Q: What does r2SCAN give for Zr$_{3}$ZnN (space group Cmcm)?
A: The G is 84.0 GPa, the Young's modulus E is 210 GPa, the transverse contraction ratio is 0.25, the theoretical density is 6.85 g/cm3, the inverse volume compressibility is 141 GPa and the Ranganathan–Ostoja-Starzewski anisotropy index is 0.16.

Task: estimate the r2SCAN result for Ba2MgAl (space group Imm2).
Answer: elastic stiffness constant C$_{11}$ 28.6 GPa, elastic stiffness constant C$_{12}$ 12.6 GPa, elastic stiffness constant C$_{13}$ 16.8 GPa, elastic stiffness constant C$_{22}$ 43.7 GPa, elastic stiffness constant C$_{23}$ 10.9 GPa and elastic stiffness constant C$_{33}$ 28.2 GPa

Task: estimate the r2SCAN result for ZrTaGa (space group Fmmm).
Answer: 4d orbital population per Zr atom (occupied states) 3.1, centre of gravity of the occupied Zr 4d states with respect to the Fermi energy -1.55 eV, 5d orbital population per Ta atom (occupied states) 3.9, centre of gravity of the occupied Ta 5d states with respect to the Fermi energy -1.48 eV, 4s orbital population per Ga atom (occupied states) 1.0 and centre of gravity of the occupied Ga 4s states with respect to the Fermi energy -6.80 eV

Task: estimate the r2SCAN result for Sc2RhAs2 (space group P63/mmc).
Answer: 3d orbital population per Sc atom (occupied states) 1.8, centre of gravity of the occupied Sc 3d states with respect to the Fermi energy -2.59 eV, 4d orbital population per Rh atom (occupied states) 8.4, centre of gravity of the occupied Rh 4d states with respect to the Fermi energy -3.00 eV, 4s orbital population per As atom (occupied states) 1.6 and centre of gravity of the occupied As 4s states with respect to the Fermi energy -11.62 eV